Computed values

Ga2Ag2Y5 (space group Cmce) | r²SCAN | formation energy relative to the convex hull: 52 meV atom⁻¹ | cohesive energy: 4.01 eV/atom | density of states at the Fermi energy: 0.74 per eV per atom | unrenormalized Sommerfeld coefficient γ0: 15.66 mJ/(mol K²) | ρ_calc: 5.80 g/cm³
Co2RhSc3(101) surface (space group P4/mmm), t_film = 5.9 Å | PBEsol+DMFT | coefficient of the T-linear term in the electronic heat capacity: 18.132 mJ/(mol K²)
Ta2RhIrBa2F2 (space group P-4m2) | PBEsol+DMFT | coefficient of the T-linear term in the electronic heat capacity: 17.144 mJ/(mol K²)
B2 ScAl (space group Pm-3m) | GGA-PBEsol | linear CTE α_avg (300 K): 12.82 ppm/°C | Grüneisen parameter at room temperature: 1.553 | constant-pressure heat capacity (Cp) at room temperature: 46.56 J/(mol K) | entropy at 298.15 K: 53.60 J/(mol K)